DFT results

NbNi2TaV2 in #38 by r2SCAN meta-GGA → 44 component of the elastic stiffness tensor in Voigt notation 83.2 GPa, 55 component of the elastic stiffness tensor in Voigt notation 78.5 GPa, 66 component of the elastic stiffness tensor in Voigt notation 87.5 GPa
BeFr2H4 in #62, neutral Be-site vacancy, Be-rich by r2SCAN meta-GGA → change in total magnetic moment 0.0 μB
CrCuHfS4 in #8 by r2SCAN meta-GGA → specific heat at constant volume at 298 K 0.372 J g⁻¹ K⁻¹
F5Li2Mn in #2, O substituting for F (next to 2 Li and 2 Mn), on 1 of 20 sublattice sites by PBEsol+U → net magnetic moment of the simulation cell (spin only) 1 μB, maximum atom-resolved spin moment 3.771 μB
O9V4W in #2 by r²SCAN+U → magnetic moment 0.14 μ_B/atom
Pb7SnTe8 in #225, neutral Pb-site vacancy, Wyckoff 4a, (x, y, z) = (0, 0, 0), Pb-rich chemical potentials by r²SCAN+rVV10 → unrelaxed E_form 1.50 eV, change in total magnetic moment 0.0 μB
CsI6SnTb in #149 by r²SCAN+rVV10 → ab-plane hole mass 3.0 m_e, hole effective mass along the c axis 4.9 m_e
Na4PuO4(OH)3·2H2O in #2, neutral Pu-site vacancy, Pu-rich by r2SCAN meta-GGA → energy of formation 13.76 eV
Fr2MgTe2 in Ibam by r²SCAN+rVV10 → mean atoms-in-molecules (AIM) basin volume for Fr 47.9 Å³, mean atoms-in-molecules (AIM) basin volume for Mg 7.4 Å³, mean atoms-in-molecules (AIM) basin volume for Te 61.1 Å³
GeMgO4Zn in #91 by r2SCAN meta-GGA → rms displacement of Mg along c at 298 K 0.069 angstrom, rms displacement of Mg perpendicular to c at 298 K 0.068 angstrom, rms displacement of Zn along c at 298 K 0.071 angstrom, rms displacement of Zn perpendicular to c at 298 K 0.069 angstrom, rms displacement of Ge along c at 298 K 0.056 angstrom, rms displacement of Ge perpendicular to c at 298 K 0.055 angstrom
Fe3Ir4W in #12 by r²SCAN + spin-orbit coupling → magnetic polarization J (spin only) 0.33 T
Al2NbNi9 in #123 by r2SCAN meta-GGA → density of electronic states at εF 0.46 per eV per atom
F6MnTl2 in #225 by r²SCAN+U → electron band mass 4.70 m_e
CuO4Sr2Zn in #123 by DFT (PBEsol) → minimum optical phonon frequency ω_min at the Γ point (imaginary modes negative) 59.15 cm⁻¹
pyrochlore calcium pyroantimonate, neutral Ca-on-Sb antisite, 44 atoms per supercell by DFT-LDA (remark: doubtful: a missing or small moment may come from starting with too little spin, or none) → net magnetic moment of the simulation cell (spin only) 0.000 μB, maximum atom-resolved spin moment 0.000 μB
AgCa3In3Si2 in #189 by r2SCAN meta-GGA → density of electronic states at εF 0.18 per eV per atom
Cu2InLaO5 in #140 by r2SCAN meta-GGA → V/N 11.8 A^3/atom
FeTiW6 in #166 by r2SCAN meta-GGA → B0 268 GPa
AgBi5S8 in #12, (001) surface plane by r2SCAN meta-GGA (remark: may be polar) → surface energy 0.35 J m⁻²
CuLiMg3Ni3O8 in #166 by r²SCAN+U → magnetic moment 0.50 μ_B/atom
tungsten, -0.75% [111] uniaxial strain by rSCAN → DOS near EF (about ±0.2 eV) 0.443 states/eV per atom, average Fermi velocity 8.255 10⁵ m/s
Ba3O4Sr in #65 by TPSS (remark: doubtful) → electron band mass 0.51 m_e
ZrO2 glass, O-site vacancy by HSE06 hybrid DFT (remark: this method failed its lab check; a learned potential made the glass) → σ of ε(+2/-1) − E_VBM over sites 0.09 eV
AuHgY4 in #123 by DFT (PBEsol) → DOS near EF (about ±0.2 eV) 1.715 states/eV per atom, isotropic shear modulus μ (Hill approximation) 23.35 GPa, Hill Young's modulus EH 61.76 GPa, elastic modulus C11 89.36 GPa, elastic modulus C12 50.67 GPa, elastic modulus C13 47.69 GPa
antiperovskite Ca3OSn by r2SCAN meta-GGA → B0 60 GPa
Rb2AuSbBr6 in P1 by r²SCAN+rVV10 → calculated Eg^dir (with SOC) 2.57 eV
B2C2Mg in #58 by r2SCAN meta-GGA → formation enthalpy 0.41 eV/atom
BrGeI in #156 by HSE06+D3 → formation enthalpy -0.43 eV/atom
manganese sulfate in #31 by r²SCAN+U shifted to the HSE06 gap → direct-transition absorption onset at α = 1 × 10⁴ cm⁻¹ 6.55 eV, calculated absorption onset energy minus bandgap 0.44 eV, direct-transition absorption onset at α = 10 × 10⁴ cm⁻¹ 6.87 eV, direct absorption coefficient at 589 nm 0.00 per μm, ideal solar cell efficiency η (thickness L = 0.5 μm, direct absorption) 0.0 %
AgAlMg2Se4 in #121 by r²SCAN's bands fitted to HSE06's (with spin-orbit coupling) → band gap used in the calculation (HSE06 with spin-orbit coupling) 2.90 eV
Al4Ca3Si4Sr in #187 by PBEsol with the coupling to phonons → linear specific heat coefficient 26.96 mJ/(mol K²)
In3PtRhRuZr3 in #174 by DFT-LDA → V/N 18.1 A^3/atom